Calculated properties

| formula | symmetry | method | result |
|---|---|---|---|
| Al$_2$Nb | I4/mmm, tetragonal | GGA-PBEsol | magnetic moment 0.00 μB/formula unit |
| VSrN$_2$ | P4/nmm, tetragonal | r2SCAN meta-GGA | magnetic moment 0.00 μB per formula unit |